First-principles data

* monoclinic niobium molybdenum tungsten selenide (Nb2MoWSe8) (Pm): GFN1-xTB (tight binding) (remark: doubtful: it relaxed to a cell whose proportions differ from the given one's by over 8%) cell volume V 219.8 Å³, number of formula units Z 1
* D022 TaAl3 (I4/mmm): DFT (r2SCAN) conventional cell volume 125.0 Å³, number of atoms in the cell 8, volume per atom 15.62 Å³
* orthorhombic calcium iron silicide (CaFe5Si3) (Cmcm): DFT (r2SCAN) volume of the unit cell 523.8 Å³, number of formula units Z 4
* monoclinic thallium strontium uranium sulfide (Tl2SrUS4) (P2/m): r²SCAN+rVV10 cell volume (8 atoms) 221.6 Å³
* rhombohedral magnesium titanium carbide (MgTi2C) (R3m): rev-vdW-DF2 unit cell volume (hexagonal axes) 183.9 Å³, number of atoms in the cell 12
* tetragonal AgNOF4 (I4/m): DFT (r2SCAN) unit cell volume 403.8 Å³, number of atoms in the cell 28
* tetragonal calcium lead silicide (Ca2Pb5Si) (P4/mmm): DFT (PBEsol) unit cell volume (8 atoms) 215.4 Å³
* orthorhombic intermetallic Ag2Au4Zn (Cmmm): DFT (r2SCAN) conventional cell volume 240.9 Å³, number of atoms in the cell 14, volume per atom 17.21 Å³
* monoclinic intermetallic Cs3Au3Bi2 (P21/m): DFT (r2SCAN) volume of the unit cell 670.6 Å³, number of formula units Z 2
* PbCdSTe (R3m): DFT (PBEsol) cell volume (hexagonal axes, Z = 3) 372.3 Å³
* monoclinic Al3GaS4I4 (Cm): r²SCAN+D3(BJ) unit cell volume (24 atoms) 711.6 Å³
* 3R-copper indium oxide: HISS volume of the unit cell (hexagonal axes) 161.7 Å³, number of atoms in the cell 12
* trigonal B6PN3Sb2 (P3m1): DFT (r2SCAN) unit cell volume 126.6 Å³, number of atoms in the cell 12, volume per atom 10.55 Å³
* orthorhombic intermetallic Ta4CoCuAl4 (Amm2): PET-OMat-S (machine-learned potential) cell volume 308.6 Å³, number of formula units Z 2
* NaInO2 (R-3m): B3LYP conventional cell volume (hexagonal axes) 152.8 Å³, number of formula units Z 3
* Zr2CN (C2/m): DFT (PBE) unit cell volume (16 atoms) 201.6 Å³
* hexagonal titanium indium boride (Ti2InB2) (P-6m2): DFT (r2SCAN) volume of the conventional unit cell 64.50 Å³, number of atoms in the cell 5
* orthorhombic Na4Ag2SbBi (Amm2): DFT (PBEsol) conventional cell volume (16 atoms) 418.5 Å³, volume per atom 26.16 Å³
* orthorhombic strontium magnesium silicide (Sr3Mg4Si4) (Immm): DFT (r2SCAN) cell volume (22 atoms) 522.7 Å³
* monoclinic nickel silicide (Ni5Si) (C2/m): DFT (PBEsol) unit cell volume 124.3 Å³, number of atoms in the cell 12
* monoclinic barium nickel arsenide (BaNi2As2) (C2/m): optB86b-vdW cell volume V 198.1 Å³, number of formula units Z 2
* BC8 silicon: WC unit cell volume (16 atoms) 288.4 Å³, volume per atom 18.02 Å³
* roquesite (copper indium sulfide): RPBE unit cell volume 362.7 Å³, number of formula units Z 4
* cubic intermetallic MnPdBi (F-43m): DFT (r2SCAN) unit cell volume (12 atoms) 258.2 Å³
* PtIr3GeSi3 (Pm): DFT-LDA volume of the conventional unit cell (Z = 1) 115.7 Å³, volume per atom 14.46 Å³
* coesite (silica) (C2/c): DFT (r2SCAN) unit cell volume (Z = 16) 550.1 Å³
* monoclinic Hg3AsCl3 (Pm): hybrid DFT (HSE06) unit-cell volume (Z = 1) 220.7 Å³, volume per atom 31.53 Å³
* WMoS4 (Pmma): rev-vdW-DF2 volume of the conventional unit cell 215.8 Å³, number of atoms in the cell 12
* orthorhombic SrPb2TeSe2 (Imm2): DFT (r2SCAN) volume of the unit cell 384.1 Å³, number of formula units Z 2
* lithium fluoride: optB88-vdW cell volume (8 atoms) 65.68 Å³
* orthorhombic SZO (Pnma): optB86b-vdW unit cell volume (Z = 4) 277.6 Å³, volume per atom 13.88 Å³
* double perovskite strontium magnesium tungstate (I4/m): DFT (r2SCAN) volume of the conventional unit cell 247.4 Å³, number of atoms in the cell 20